Simulation summary

1. PdPt₂Au (R3̄m, No. 166): r2SCAN magnetization 0.15 T, spin polarization of the density of states at the Fermi level -38 %
2. C₁₀H₁₈CuN₆S₂ (P1̄, No. 2): r2SCAN+rVV10 magnetization 0.034 T
3. Ti12PtSn3 (Pmmm): r2SCAN magnetization 0.037 T, spin polarization of the density of states at the Fermi level 9 %
4. Na₃CeY₂S₆ (C2/m, No. 12): r2SCAN magnetization 0.041 T
5. La₃Ni₄Ga₄ (I4̄3m, No. 217): r2SCAN magnetization 0.071 T, spin polarization of the density of states at the Fermi level 66 %
6. Ca2CrRhO6 (P21/c): r2SCAN+U magnetization 0.11 T, spin polarization of the density of states at the Fermi level 100 %
7. LaRuGa₃ (Pm3̄m, No. 221): r2SCAN magnetization 0.010 T, spin polarization of the density of states at the Fermi level -22 %
8. V₆Mn₅Co (Immm, No. 71): r2SCAN magnetization 0.10 T, spin polarization of the density of states at the Fermi level 15 %
9. Fe₃Al (P6₃/mmc, No. 194): r2SCAN magnetization 1.74 T, spin polarization of the density of states at the Fermi level -23 % [measured: Fe3Al (Fm-3m): saturation magnetisation = 1.4 T]
10. Co2Sn3 (R-3c): r2SCAN magnetization 0.20 T, spin polarization of the density of states at the Fermi level 10 %
11. UGeMoO₆ (P4₂nm, No. 102): r2SCAN+U magnetization 0.43 T
12. Ca₆Ir₂Au (Immm, No. 71): r2SCAN magnetization 0.015 T, spin polarization of the density of states at the Fermi level 15 %
13. Am₂AtBr₃ (P6₃mc, No. 186): r2SCAN+rVV10 magnetization 0.73 T
14. η-carbide-type Ti₄Ir₂O: r2SCAN magnetization 0.075 T, spin polarization of the density of states at the Fermi level -26 %
15. Ti₃VTe₆ (R3̄, No. 148): r2SCAN+rVV10 magnetization 0.23 T, spin polarization of the density of states at the Fermi level 39 %
16. Ni14PtZn (Amm2): r2SCAN magnetization 0.65 T, spin polarization of the density of states at the Fermi level -69 %